Simulation summary

Within DFT-r2SCAN, CaYZn4 in Immm is found to have a unit cell volume of 246.5 Å³, a number of formula units Z of 2 and a volume per atom of 20.54 Å³.

Within DFT (LDA), Ca₂SCl₂ in #166 is found to have a unit-cell volume (hexagonal axes) of 357.7 Å³, a number of atoms in the cell of 15 and a volume per atom of 23.85 Å³.